Computed values

crystal, space group, case, method, remark, result, experimental value
KGd₂AgSe₄, Cmcm, -, r2SCAN+rVV10, -, calculated band gap 1.46 eV, -
AgCuZnSiSe4, I-4, -0.5% biaxial strain in the (100) plane, HSE06, -, calculated band gap 1.44 eV, -
FeSi2, P4/mmm, "Ge substituting for Si, 1 in 16", r2SCAN, -, substitution energy 0.73 eV, -
MgCdZn₃Se₅, R3m, -, r2SCAN+D3(BJ), -, hole mass (harmonic mean over directions) 0.410 m_e, -
Gd₄Al₄O₁₁, Pm, 300 K, r2SCAN, -, frequency below which heat is carried (50%) 61 cm-1; frequency below which heat is carried (90%) 294 cm-1, -
FeBi2F8, C2/m, +0.5% biaxial strain in the (001) plane, PBEsol+DMFT, -, largest lasting moment of a d shell in the paramagnet 3.920 μB; largest instantaneous moment of a d shell 3.930 μB, -
C11b Ti₂Pd(001) surface, -, Pd termination above Ti, r2SCAN, -, work function 4.53 eV, -
Rb₂Sc₂HfS₆, C2/m, -, r2SCAN+rVV10, -, calculated least direct gap with spin-orbit coupling 2.53 eV, -
Sc₅Ni₂Ir, I4/mcm, -, r2SCAN, -, mean Bader charge (Sc) 1.43 e; mean Bader charge (Ni) -1.85 e; mean Bader charge (Ir) -3.44 e, -
LiSr₃Cd, Cmcm, -, r2SCAN, -, reflectance (450 nm) 45 %; reflectance (550 nm) 52 %; reflectance (633 nm) 67 %; reflectance (650 nm) 69 %, -
Ba3Cr2S6, R-3c, at 600 K, r2SCAN, -, cubic forces at classical thermal displacements percent of harmonic 26; four phonon percent of heat carrying phonons scattering 9; tunnelling percent of conductivity 23, -
ZrMoP, P6̄2m, -, linear response in r2SCAN, -, electron-phonon coupling λ 0.28, -
MgZn₂Te₃, Cc, -, HSE06, -, calculated band gap 2.52 eV, -
hexagonal diamond elemental silicon, -, -2.4% isotropic strain within the (112̄0) plane, HSE06, -, calculated smallest direct gap 1.402 eV, "unstrained Si (Fd-3m): smallest direct gap 3.5 eV (single crystal, approximate)"
W₂MoS₆, Cm, "two-dimensional (2D) nanosheet, number of layers: 2", rev-vdW-DF2, -, cleavage energy 0.38 J/m2, -
ordered Ga₀.₂₅Al₀.₇₅As, P4̄3m, point defect Fe_{Ga}, r2SCAN with HSE06 band edges, -, unpaired electrons (charge 0) 5; unpaired electrons (charge -1) 4, -
Th₇Te₁₂, P6̄, -, r2SCAN+rVV10, -, bulk modulus 75 GPa, -
scheelite-type lutetium vanadate, -, -2.4% isotropic strain within the (110) plane, PBEsol, -, lowest optical phonon at the zone centre (negative if imaginary) 112.0 cm⁻¹; mean electronic relative permittivity 5.503; long-wavelength refractive index (mean over directions) 2.346, -
CdV₂O₆ (cadmium metavanadate), C2/m, positive charge carriers (holes), r2SCAN + SOC, -, Seebeck coefficient at 300 K (doping 1e+18 per cm³) 798 μV/K; Seebeck coefficient at 300 K (doping 1e+19 per cm³) 600 μV/K; Seebeck coefficient at 300 K (doping 1e+20 per cm³) 402 μV/K; Seebeck coefficient at 300 K (doping 1e+21 per cm³) 206 μV/K, -
V5Se4, C2/m, dilute Si solute, r2SCAN, it replaces Se, heat of solution at saturation 2.26 eV; change of volume -3.5 Å³ per solute atom; solute moment 0.1 μB, -
Ca₃AuSn₃Bi₂, P6̄2m, -, r2SCAN+rVV10, -, wavelength (dip in reflectance) 640 nm; reflectance (dip in reflectance) 47 %, -
Mn₄Zn₃GaPb₄, Amm2, -, PET-OMat-S (machine-learned potential), not the ground state, bulk modulus 42 GPa, -
La₄Rh₇Bi₆, Im3̄m, -, r2SCAN, -, volume 22.6 Å³/atom, -
Ca₂RuIr₃Ga₄, P4̄m2, -, r2SCAN, -, reflectance (450 nm) 57 %; reflectance (550 nm) 60 %; reflectance (633 nm) 63 %; reflectance (650 nm) 63 %, -